Calculated properties

* F4 O2 Pu1 Tl2 (C2/m): r2SCAN+U E_hull 88 meV/atom, calculated density 7.89 g/cm3
* B1 I12 Zr6 (R-3): r2SCAN+rVV10 E_hull 0.0 meV/atom, cohesion energy 4.27 eV/atom, calculated density 5.58 g/cm3, E_form (SOC) -1.115 eV/atom
* O4 Sr1 Tm2 (Pnma): r2SCAN meta-GGA (remark: 4f levels left out) E_hull 0.0 meV/atom, calculated density 8.31 g/cm3
* Mg1 O6 Ra2 Te1 (Fm-3m): r2SCAN meta-GGA E_hull 0.0 meV/atom, cohesion energy 4.81 eV/atom, calculated density 8.20 g/cm3, E_form (SOC) -2.401 eV/atom
* Al1 Cu1 F6 Tl1 (C2): r2SCAN+U E_hull 35 meV/atom, calculated density 4.88 g/cm3, E_form (SOC) -2.753 eV/atom
* In5 Na1 S8 (F-43m): r2SCAN meta-GGA E_hull 21 meV/atom, cohesion energy 3.46 eV/atom, calculated density 4.30 g/cm3
* Hf1 Ru1 Te1 (F-43m): r2SCAN meta-GGA E_hull 65 meV/atom, cohesion energy 5.70 eV/atom, calculated density 11.02 g/cm3, E_form (SOC) -0.710 eV/atom
* O3 V1 Y1 (C2/c): r2SCAN+U E_hull 50 meV/atom, calculated density 5.46 g/cm3
* Br6 Ga1 Hf1 Na1 (P-31c): r2SCAN+rVV10 E_hull 46 meV/atom, cohesion energy 3.57 eV/atom, calculated density 4.43 g/cm3, E_form (SOC) -1.376 eV/atom
* Co1 F6 Rb1 Ru1 (P-1): r2SCAN+U E_hull 52 meV/atom, calculated density 4.24 g/cm3
* Li3Ce2ZrSe6 (C2/m): r2SCAN meta-GGA E_hull 40 meV/atom, cohesion energy 4.56 eV/atom, calculated density 5.01 g/cm3
* Ag1 As1 S2 (P2_1): r2SCAN meta-GGA E_hull 30 meV/atom, cohesion energy 3.06 eV/atom, calculated density 4.73 g/cm3 [experimental value: Ag1 As1 S2 (smithite, C2/c): density 4.88 g/cm³]
* Ac1 Cs2 S4 U1 (P2/m): r2SCAN+rVV10 E_hull 14 meV/atom, cohesion energy 4.92 eV/atom, calculated density 5.47 g/cm3, E_form (SOC) -1.944 eV/atom
* Fe1 Hf1 Sb1 Tc1 (F-43m): r2SCAN meta-GGA E_hull 169 meV/atom, cohesion energy 5.15 eV/atom, calculated density 12 g/cm3, E_form (SOC) -0.186 eV/atom
* Br3 Mn1 Na1 (R-3): r2SCAN+U+rVV10 E_hull 23 meV/atom, calculated density 3.89 g/cm3
* Cl6 Co1 Mn1 Tl2 (P-1): r2SCAN+U E_hull 16 meV/atom, calculated density 5.01 g/cm3, E_form (SOC) -1.250 eV/atom